{"compound": "SmNiSb2", "space_group": "P4/nmm", "method": "DFT (r2SCAN)", "remark": "4f moments left out", "magnetic moment [μB per atom]": 0.00}
{"compound": "C15 YPt2(100)/monoclinic Y2MoO6(010) junction, coincidence cell 3", "method": "r2SCAN+rVV10", "shortest distance across [Å]": 2.14, "interface dipole [eV]": -0.389}
{"compound": "BaZnAsF", "space_group": "P4/nmm", "system": "cobalt at the zinc position, optimal growth conditions for forming the defect", "method": "r2SCAN with HSE06 band edges", "formation energy with Fermi level at valence band top (charge -1) [eV]": 1.26}
{"compound": "TaNbW6", "space_group": "Cmmm", "method": "PET-OMat-S (machine-learned potential)", "remark": "without LO-TO splitting", "highest zone-center phonon [cm⁻¹]": 254}
{"compound": "VO2", "space_group": "Pbca", "system": "for T = 600 K", "method": "r2SCAN+U", "remark": "These force constants put the top of the spectrum at 813 cm⁻¹, where frozen waves give 856, so the fit is doubtful", "lattice thermal conductivity [W/(m K)]": 6.2, "isotopically pure lattice thermal conductivity [W/(m K)]": 6.3, "lattice thermal conductivity in 100 nm grains [W/(m K)]": 5.1, "lattice thermal diffusivity [mm²/s]": 1.7, "isochoric heat capacity [MJ/(m³ K)]": 3.70, "heat capacity weighted anharmonic linewidth percent of frequency": 3.2}
{"compound": "clinopyroxene CaMgGe2O6", "system": "(110)-oriented surface, O termination above Ca", "method": "DFT (r2SCAN)", "filled surface states above valence top [eV]": 0.21, "tensile surface stress averaged over directions [N/m]": 1.5}
{"compound": "IrSi3As2", "space_group": "P1", "method": "DFT (r2SCAN)", "rms displacement at 298 K (Ir, a) [Å]": 0.058, "rms displacement at 298 K (Ir, b) [Å]": 0.059, "rms displacement at 298 K (Ir, c) [Å]": 0.059, "rms displacement at 298 K (Si, a) [Å]": 0.068, "rms displacement at 298 K (Si, b) [Å]": 0.069, "rms displacement at 298 K (Si, c) [Å]": 0.073}
{"compound": "ScHf2TiP4", "space_group": "P2/m", "method": "DFT (r2SCAN)", "states at Fermi level with spin-orbit coupling [per eV per atom]": 0.36, "cohesive energy with spin-orbit coupling [eV/atom]": 5.70}
{"compound": "K2LiBS3", "space_group": "C2", "method": "hybrid DFT (HSE06)", "calculated least direct gap [eV]": 4.17, "calculated band gap with spin-orbit coupling [eV]": 4.09}
{"compound": "Fe2SnSb2", "space_group": "C2/c", "method": "DFT (r2SCAN)", "electrons per atom (filled shells, Sb 5s)": 1.7, "band centre from the Fermi level (filled shells, Sb 5s) [eV]": -9.40, "electrons per atom (filled shells, Sb 5p)": 3.5, "band centre from the Fermi level (filled shells, Sb 5p) [eV]": -3.09}
{"compound": "hexagonal PtSb(10-11)/cubic TiW(100) [bcc (100)] junction", "method": "r2SCAN+rVV10", "work of separation [J/m²]": 4.05, "shortest distance across [Å]": 2.58, "contact potential [eV]": 1.15}
{"compound": "Ni3TiSb2(PO4)6", "space_group": "R3", "method": "r2SCAN+U", "volume [Å³ per atom]": 12.5}